Calculated properties

Q: What does r2SCAN give for Nd3Tl5 (Cmcm)?
A: The ρλ figure of merit along the worst transport axis is 33.1 ×10⁻¹⁶ Ω m².

Task: estimate the r2SCAN result for V4Co2N (Fd-3m).
Answer: mean Bader charge on vanadium atoms 0.98 e, mean Bader charge on cobalt atoms -1.07 e and mean Bader charge on nitrogen atoms -1.76 e

Q: What does r2SCAN+rVV10 give for TaNiTe2 (P2_1/c)?
A: The closest Ni–Ni contact distance is 2.48 angstrom, the distance between the nearest nickel and tellurium atoms is 2.54 angstrom and the distance between the nearest nickel and tantalum atoms is 2.64 angstrom.

Q: What does PET-OMAD-S (machine-learned potential) give for SrPdSb (P-6m2) (+2% uniaxial strain along [1-100])?
A: The elastic strain energy is 1.806 meV/atom and the uniaxial stress σ (positive in tension) is 1.081 GPa.

Task: estimate the r2SCAN shifted to the HSE06 gap + SOC result for Bi3GaO6 (Cmc21).
Answer: direct absorption onset at α = 1 μm⁻¹ 3.25 eV, calculated optical absorption onset relative to Eg 0.19 eV, direct absorption onset at α = 10 μm⁻¹ 3.45 eV, absorption coefficient at 589 nm from direct transitions 0.00 per μm and ideal PCE at 0.5 μm absorber thickness (direct transitions only) 2.4 %

Q: What does r2SCAN give for SrLa2RhO6 (P2_1/c)?
A: The shear modulus G is 45.6 GPa, the tensile modulus is 123 GPa, the ν is 0.35, the theoretical density is 6.46 g/cm^3, the bulk modulus is 136 GPa and the Ranganathan–Ostoja-Starzewski anisotropy index is 1.1.

Task: estimate the r2SCAN+rVV10 with HSE06 band edges result for an Y (0001) coating on C (110) (diamond type).
Answer: n-type SBH 4.15 eV

Task: estimate the r2SCAN + SOC result for SrAg2GeS4 (I222) (remark: The undoped crystal's own electrons and holes change the coefficient by 10 μV/K or more up to 10¹⁸ per cm³ at 900 K, and the second set's often at heavier doping and lower temperature too. Those values hang on the gap, and on giving electrons and holes the same relaxation time. r2SCAN usually makes a gap too narrow. HSE06 gives these bands a gap of 1.41 eV).
Answer: intrinsic carrier conc. (T = 600 K) 5.1e+15 per cm³ and intrinsic carrier conc. (T = 900 K) 1.6e+17 per cm³